Simulation summary

VMn3 in Pm-3m; MACE-MPA-0 (machine-learned potential); unit-cell volume (Z = 1): 45.94 Å³
orthorhombic Ta4Mo2SiCN4 in Imm2, orthorhombic; PET-OMat-S (machine-learned potential); unit-cell volume: 298.4 Å³; number of formula units Z: 2
tetragonal PbPd6Bi in P4/mmm, tetragonal; PBEsol; unit-cell volume (8 atoms): 132.9 Å³
tetragonal TaGe in I-4m2, tetragonal; LAK; unit-cell volume: 73.45 Å³; number of formula units Z: 2; volume per atom: 18.36 Å³
rhombohedral Zr2Cr3Ir in R-3m, rhombohedral; HSE06; unit-cell volume (hexagonal axes, 18 atoms): 272.0 Å³; volume per atom: 15.11 Å³
cubic Zr4Ni2N in Fd-3m, cubic; r2SCAN; unit-cell volume (112 atoms): 1809 Å³
cubic cesium zirconium iodide in Fm-3m, cubic; PBEsol; unit-cell volume (Z = 4): 1537 Å³
rhombohedral Hf4C3 in R-3m, rhombohedral; r2SCAN; unit-cell volume (hexagonal axes, 21 atoms): 298.6 Å³
rhombohedral YLu2AlN4 in R3m, rhombohedral; PBE; unit-cell volume (hexagonal axes, Z = 3): 301.6 Å³
Bi2O2Se in I4/mmm; PBE; unit-cell volume (Z = 2): 191.3 Å³
rhombohedral Ag3ZrF7 in R3m, rhombohedral; PET-MAD-S 1.6 (machine-learned potential); unit-cell volume (hexagonal axes): 464.2 Å³; number of atoms in the cell: 33
hexagonal Be2Hf in P6/mmm, hexagonal; PET-MAD-S 1.6 (machine-learned potential); unit-cell volume: 39.37 Å³; number of atoms in the cell: 3
tetragonal MnCr2O6 in P4_2/mnm, tetragonal; r²SCAN+U; unit-cell volume (Z = 2): 169.4 Å³; volume per atom: 9.410 Å³
ReW3O12 in Im-3m; r2SCAN; unit-cell volume: 438.0 Å³; number of formula units Z: 2
rhombohedral AlSiTe in R-3m, rhombohedral; LDA+SOC; unit-cell volume (hexagonal axes): 468.8 Å³; number of atoms in the cell: 18
orthorhombic InAl4As4Sb in Imm2, orthorhombic; PBEsol; unit-cell volume: 502.6 Å³; number of formula units Z: 2